First-principles data

We ran r2SCAN+rVV10 with HSE06 band edges on the SrFI/GeS vdW heterojunction (remark: this method failed a lab check: barrier for holes) and found that its VBO (GeS − SrFI) is 1.76 eV.
When the GaS/In2Se3-oct vdW heterojunction is calculated with r2SCAN+rVV10 with HSE06 band edges (remark: this method failed a lab check: barrier for holes), the VBO (In$_2$Se$_3$-oct − GaS) is -0.005 eV.
When the Mo$_{0.25}$W$_{0.75}$Te$_2$/WS$_2$ vdW heterojunction is calculated with r2SCAN+rVV10 with HSE06 band edges (remark: this method failed a lab check: barrier for holes), the VBO (WS$_2$ − Mo$_{0.25}$W$_{0.75}$Te$_2$) is -1.01 eV.
We ran r2SCAN+rVV10 with HSE06 band edges on the HgI$_2$/In2Se3-oct vdW heterojunction (remark: this method failed a lab check: barrier for holes) and found that its VBO (In$_2$Se$_3$-oct − HgI$_2$) is -0.405 eV.
We ran r2SCAN+rVV10 with HSE06 band edges on the YOI/HfSe$_3$ vdW heterojunction (remark: this method failed a lab check: barrier for holes) and found that its VBO (HfSe$_3$ − YOI) is 1.18 eV.
We ran r2SCAN+rVV10 with HSE06 band edges on the MoTeS/MoS$_2$ vdW heterojunction (remark: this method failed a lab check: barrier for holes) and found that its VBO (MoS$_2$ − MoTeS) is -0.0142 eV.
We ran r2SCAN+rVV10 with HSE06 band edges on the MgBr$_2$/PdS$_2$ vdW heterojunction (remark: this method failed a lab check: barrier for holes) and found that its VBO (PdS$_2$ − MgBr$_2$) is 1.92 eV.
When the Mg(OH)$_2$/PtSe$_2$ vdW heterojunction is calculated with r2SCAN+rVV10 with HSE06 band edges (remark: this method failed a lab check: barrier for holes), the VBO (PtSe$_2$ − Mg(OH)$_2$) is -0.0348 eV.
We ran r2SCAN+rVV10 with HSE06 band edges on the MoSTe/GaS vdW heterojunction (remark: this method failed a lab check: barrier for holes) and found that its VBO (GaS − MoSTe) is -2.069 eV.
We ran r2SCAN+rVV10 with HSE06 band edges on the MoSi$_2$N$_4$/WSeS vdW heterojunction (remark: this method failed a lab check: barrier for holes) and found that its VBO (WSeS − MoSi$_2$N$_4$) is 0.0747 eV.
When the Mo$_{0.5}$W$_{0.5}$Te$_2$/InSe vdW heterojunction is calculated with r2SCAN+rVV10 with HSE06 band edges (remark: this method failed a lab check: barrier for holes), the VBO (InSe − Mo$_{0.5}$W$_{0.5}$Te$_2$) is -1.492 eV.
When the GeSe/InSe vdW heterojunction is calculated with r2SCAN+rVV10 with HSE06 band edges (remark: this method failed a lab check: barrier for holes), the VBO (InSe − GeSe) is -1.450 eV.
We ran r2SCAN+rVV10 with HSE06 band edges on the HfS$_3$/GaS vdW heterojunction (remark: this method failed a lab check: barrier for holes) and found that its VBO (GaS − HfS$_3$) is -0.256 eV.
We ran r2SCAN+rVV10 with HSE06 band edges on the antimonene/WS$_2$ vdW heterojunction (remark: this method failed a lab check: barrier for holes) and found that its VBO (WS$_2$ − antimonene) is -0.952 eV.
When the PtSeS/HfSeS vdW heterojunction is calculated with r2SCAN+rVV10 with HSE06 band edges (remark: this method failed a lab check: barrier for holes), the VBO (HfSeS − PtSeS) is 0.571 eV.
When the PtSeS/PtS$_2$ vdW heterojunction is calculated with r2SCAN+rVV10 with HSE06 band edges (remark: this method failed a lab check: barrier for holes), the VBO (PtS$_2$ − PtSeS) is -0.183 eV.